According to DFT-r2SCAN, NiZr6Cl15 (space group Im-3m) has an energy above the ground-state hull of 0.0 meV atom⁻¹, a cohesive energy of 4.61 eV per atom, a density of states at the Fermi energy of 0.42 per eV per atom, a bare Sommerfeld coefficient of 21.8 mJ/(mol K²) and a crystal density of 3.49 g/cm3.
According to DFT-r2SCAN, Tl2O3 (space group No. 167) has an energy above the ground-state hull of 23 meV atom⁻¹, a cohesive energy of 3.30 eV per atom, a density of states at the Fermi energy of 0.04 per eV per atom, a bare Sommerfeld coefficient of 0.55 mJ/(mol K²), a crystal density of 10.54 g/cm3 and a formation enthalpy with spin-orbit coupling of -0.722 eV per atom. Experiment gives Tl2O3 (Ia-3) a cohesive energy of 3.12 eV per atom (heats of formation), a density of 10.19 g/cm³ (288 to 298 K, black form) and a formation enthalpy of -390.6 kJ/mol (298 K).
According to r2SCAN+rVV10, Hg3Tl4S2 (space group No. 12) has an energy above the ground-state hull of 74 meV atom⁻¹, a cohesive energy of 2.18 eV per atom, a density of states at the Fermi energy of 0.11 per eV per atom, a bare Sommerfeld coefficient of 2.34 mJ/(mol K²), a crystal density of 9.64 g/cm3 and a formation enthalpy with spin-orbit coupling of -0.148 eV per atom.
At the DFT-r2SCAN level, TlEuMnS3 (space group No. 11) shows an energy above the ground-state hull of 30 meV atom⁻¹, a cohesive energy of 4.05 eV per atom, a density of states at the Fermi energy of 0.54 per eV per atom, a bare Sommerfeld coefficient of 7.62 mJ/(mol K²), a crystal density of 5.88 g/cm3 and a formation enthalpy with spin-orbit coupling of -1.300 eV per atom.
According to DFT-r2SCAN, LaZr2Ga2 (space group No. 139) has an energy above the ground-state hull of 114 meV atom⁻¹, a cohesive energy of 4.69 eV per atom, a density of states at the Fermi energy of 0.74 per eV per atom, a bare Sommerfeld coefficient of 8.80 mJ/(mol K²) and a crystal density of 6.38 g/cm3.
At the DFT-r2SCAN level, WZnAl2 (space group No. 139) shows an energy above the ground-state hull of 0.0 meV atom⁻¹, a cohesive energy of 4.31 eV per atom, a density of states at the Fermi energy of 0.07 per eV per atom, a bare Sommerfeld coefficient of 0.60 mJ/(mol K²), a crystal density of 8.63 g/cm3 and a formation enthalpy with spin-orbit coupling of -0.140 eV per atom.
At the DFT-r2SCAN level, Ca6O5F (space group No. 12) shows an energy above the ground-state hull of 113 meV atom⁻¹, a cohesive energy of 5.40 eV per atom, a density of states at the Fermi energy of 0.18 per eV per atom, a bare Sommerfeld coefficient of 5.0 mJ/(mol K²) and a crystal density of 3.39 g/cm3.
At the DFT-r2SCAN level, Nb3Ru2Ir (space group No. 65) shows an energy above the ground-state hull of 107 meV atom⁻¹, a cohesive energy of 6.81 eV per atom, a density of states at the Fermi energy of 1.12 per eV per atom, a bare Sommerfeld coefficient of 15.84 mJ/(mol K²), a crystal density of 11.76 g/cm3 and a formation enthalpy with spin-orbit coupling of -0.307 eV per atom.
At the r2SCAN+U level, AgNiPdF6 (space group No. 102) shows an energy above the ground-state hull of 72 meV atom⁻¹, a density of states at the Fermi energy of 0.18 per eV per atom, a bare Sommerfeld coefficient of 3.78 mJ/(mol K²) and a crystal density of 5.43 g/cm3.
According to r2SCAN+rVV10, BaPdSb (space group No. 187) has an energy above the ground-state hull of 0.0 meV atom⁻¹, a cohesive energy of 4.18 eV per atom, a density of states at the Fermi energy of 0.55 per eV per atom, a bare Sommerfeld coefficient of 3.90 mJ/(mol K²), a crystal density of 6.82 g/cm3 and a formation enthalpy with spin-orbit coupling of -1.017 eV per atom.
At the DFT-r2SCAN level, LaNiPtGa2 (space group No. 129) shows an energy above the ground-state hull of 43 meV atom⁻¹, a cohesive energy of 4.79 eV per atom, a density of states at the Fermi energy of 0.57 per eV per atom, a bare Sommerfeld coefficient of 6.70 mJ/(mol K²), a crystal density of 9.74 g/cm3 and a formation enthalpy with spin-orbit coupling of -0.798 eV per atom.
According to DFT-r2SCAN, Yb6RuO12 (space group No. 148) has an energy above the ground-state hull of 0.0 meV atom⁻¹, a cohesive energy of 5.74 eV per atom, a density of states at the Fermi energy of 0.47 per eV per atom, a bare Sommerfeld coefficient of 21.1 mJ/(mol K²), a crystal density of 9.20 g/cm3 and a formation enthalpy with spin-orbit coupling of -3.018 eV per atom.